Simulation summary

Crystal	Symmetry	Method	Result
Sn<sub>3</sub>ZrSe<sub>8</sub>	R-3m, rhombohedral	HSE06+D3(BJ)	volume of the conventional unit cell (hexagonal axes) 899.0 Å³; number of formula units Z 3
BiInRb<sub>2</sub>I<sub>6</sub>	Fm-3m, cubic	r2SCAN meta-GGA	conventional cell volume (40 atoms) 1970 Å³
NiFe<sub>2</sub>	P-3m1, trigonal	PET-OMat-S (machine-learned potential)	cell volume (3 atoms) 34.36 Å³
GaAuS<sub>2</sub>	P4<sub>2</sub>/m, tetragonal	HSE06 hybrid DFT	cell volume V 252.8 Å³; number of atoms in the cell 8
ZnCdTe<sub>2</sub>	P3m1, trigonal	PET-OMat-S (machine-learned potential)	volume of the conventional unit cell 131.5 Å³; number of formula units Z 1
Cd<sub>3</sub>Pt<sub>5</sub>	Cmmm, orthorhombic	r2SCAN meta-GGA	cell volume V (16 atoms) 264.5 Å³; volume per atom 16.53 Å³
Hg<sub>8</sub>S<sub>7</sub>Se	P3m1, trigonal	Stillinger-Weber (force field)	cell volume 407.6 Å³; number of atoms in the cell 16
Al<sub>5</sub>Ga<sub>2</sub>	R-3m, rhombohedral	r2SCAN meta-GGA	unit cell volume (hexagonal axes) 342.9 Å³; number of atoms in the cell 21
W<sub>4</sub>TaMo	Cmmm, orthorhombic	LAK	volume of the unit cell (12 atoms) 198.9 Å³
Ga<sub>3</sub>Al<sub>3</sub>IrCa	P4mm, tetragonal	SevenNet-0 (machine-learned potential)	volume of the unit cell (Z = 1) 153.6 Å³
Co4NiSi10	R-3m	DFT (PBEsol)	unit cell volume (hexagonal axes, 45 atoms) 565.0 Å³
Pt<sub>3</sub>LaAs	I4mm, tetragonal	r2SCAN meta-GGA	volume of the conventional unit cell (Z = 2) 192.6 Å³; volume per atom 19.26 Å³
Au<sub>2</sub>Ce<sub>2</sub>O<sub>2</sub>TeS	Imma, orthorhombic	SOGGA	unit cell volume (32 atoms) 597.6 Å³
SiGeN<sub>2</sub>O	P2<sub>1</sub>, monoclinic	SevenNet-0 (machine-learned potential)	unit cell volume 132.1 Å³; number of formula units Z 2; volume per atom 13.21 Å³
Cu<sub>2</sub>TlBr<sub>3</sub>	Cmcm, orthorhombic	r2SCAN meta-GGA	cell volume V 652.4 Å³; number of formula units Z 4
Al<sub>3</sub>SbAs<sub>2</sub>	P-3m1, trigonal	PET-OMAD-S (machine-learned potential)	cell volume V 117.7 Å³; number of atoms in the cell 6; volume per atom 19.62 Å³